DFT results

According to r2SCAN meta-GGA, Y₃Ga₅S₁₂ in Ia-3d, No. 230 has a field gradient Vzz (Y) of -2.38 ×10²¹ V/m², a field gradient's asymmetry (Y) of 0.55, a field gradient Vzz (S) of 8.24 ×10²¹ V/m², a field gradient's asymmetry (S) of 0.64, a quadrupole coupling size (S) of 13.8 MHz and a highest NQR line (S) of 7.37 MHz.

According to r2SCAN meta-GGA, Sr₃Ag₂Zn₉ in Immm, No. 71 has a field gradient Vzz (Ag) of 8.89 ×10²¹ V/m² and a field gradient's asymmetry (Ag) of 0.34.

At the r2SCAN meta-GGA level, NiPS in P21/c shows a field gradient Vzz (S) of 8.73 ×10²¹ V/m², a field gradient's asymmetry (S) of 0.24, a quadrupole coupling size (S) of 14.6 MHz and a highest NQR line (S) of 7.40 MHz.

At the r2SCAN meta-GGA level, PbSbO₂Cl in Cmcm, No. 63 shows a field gradient Vzz (Pb) of -4.14 ×10²¹ V/m², a field gradient's asymmetry (Pb) of 0.21, a field gradient Vzz (Sb) of -28.9 ×10²¹ V/m², a field gradient's asymmetry (Sb) of 0.20, a quadrupole coupling size (Sb) of 379 MHz and a highest NQR line (Sb) of 113 MHz.

According to r²SCAN+U, Cs2Co3RhF12 in C2/m has a field gradient Vzz (Cs) of 0.77 ×10²¹ V/m², a field gradient's asymmetry (Cs) of 0.05, a quadrupole coupling size (Cs) of 0.064 MHz, a highest NQR line (Cs) of 0.014 MHz, a field gradient Vzz (Rh) of -3.16 ×10²¹ V/m² and a field gradient's asymmetry (Rh) of 0.39.

At the r2SCAN meta-GGA level, Li₃Sr₂US₆ in C2/m, No. 12 shows a field gradient Vzz (Sr) of 2.61 ×10²¹ V/m², a field gradient's asymmetry (Sr) of 0.51, a quadrupole coupling size (Sr) of 19.3 MHz and a highest NQR line (Sr) of 3.14 MHz.

At the r²SCAN+rVV10 level, Ag₃P₂S₈ in P-3m1, No. 164 shows a field gradient Vzz (Ag) of -0.70 ×10²¹ V/m², a field gradient's asymmetry (Ag) of 0.35, a field gradient Vzz (P) of -2.53 ×10²¹ V/m² and a field gradient's asymmetry (P) of 0.00.

At the r²SCAN+U level, NiNpMoO₆ in P-31c, No. 163 shows a field gradient Vzz (Ni) of -1.19 ×10²¹ V/m², a field gradient's asymmetry (Ni) of 0.00, a quadrupole coupling size (Ni) of 4.65 MHz, a highest NQR line (Ni) of 2.33 MHz, a field gradient Vzz (Mo) of 14.9 ×10²¹ V/m² and a field gradient's asymmetry (Mo) of 0.00.